Calculations on La3PbN (Pm-3m, cubic) with r2SCAN+rVV10 yield a bulk modulus of 75 GPa.
Calculations on Mo3Cr (P4/nmm, tetragonal) with r2SCAN yield a bulk modulus of 205 GPa.
Calculations on MgAu2Zn (Immm, orthorhombic) with r2SCAN yield a bulk modulus of 111 GPa.
With r2SCAN+rVV10, we obtain for LiPaCl6 (C2/m) a bulk modulus of 16 GPa.